First-principles data

| Compound | Space group | Method | Result |
|---|---|---|---|
| Sc2YN3 | Cmcm | r²SCAN | unit cell volume 301.0 Å³; number of formula units Z 4; volume per atom 12.54 Å³ |
| trivanadium heptaoxide | I4/mmm | r²SCAN | unit cell volume 694.8 Å³; number of formula units Z 6 |